DFT results

crystal; symmetry; system; functional; remark; result
AlV3O9; C2/c; p-type transport; HSE06 + spin-orbit coupling; The holes are so heavy that they may hop rather than move in bands, which the calculation assumes; "Seebeck coefficient at 300 K (doping 1e+18 per cm³) 765 μV/K; Seebeck coefficient at 300 K (doping 1e+19 per cm³) 567 μV/K; Seebeck coefficient at 300 K (doping 1e+20 per cm³) 367 μV/K; Seebeck coefficient at 300 K (doping 1e+21 per cm³) 160 μV/K"
Ti2ZnN; P63/mmc; -; DFT (r2SCAN); -; resistivity at 300 K 34.8 μΩ cm
CaCo2As2; I4/mmm; (001) slab, terminated by half a layer of Ca, with As beneath; DFT (r2SCAN); -; outer atoms move out from slab middle (Ca) -0.35 Å
hexagonal WN(0001)/rhombohedral CaCO3(0001) stack; -; -; r2SCAN+rVV10; this method failed a lab check: work of separation; work of separation 1.65 J/m²